First-principles data

ZnO (zinc oxide), Na-on-Zn substitution next to a Cu-on-Zn substitution (NaZn–CuZn) | HSE06 (remark: shallow levels aren't counted) | q<sub>max</sub> (most positive stable charge) 0 e | lowest stable charge state -1 e
CuAu-I ordered InGaAs2 [P-4m2], S on As's site next to a vacancy of Ga, an ordered alloy | HSE06 (remark: S_As–v_Ga(0) may not be converged; shallow levels aren't counted) | q<sub>max</sub> (most positive stable charge) 0 e
beta-gallium oxide, interstitial H next to a C-on-O substitution (H<sub>i</sub>–C<sub>O</sub>) | HSE06 (remark: C_O–H_i(+5) may not be converged; the host may rearrange around C_O–H_i(+5); shallow levels aren't counted) | q<sub>max</sub> (most positive stable charge) 5 e
MgO [Fm-3m], B on Mg's site next to a vacancy of Mg | HSE06 (remark: shallow levels aren't counted) | q<sub>max</sub> (most positive stable charge) 2 e | lowest stable charge state -1 e
θ-alumina [No. 12], interstitial H next to the O vacancy (H<sub>i</sub>–V<sub>O</sub>) | HSE06 (remark: shallow levels aren't counted) | q<sub>max</sub> (most positive stable charge) 3 e | lowest stable charge state -1 e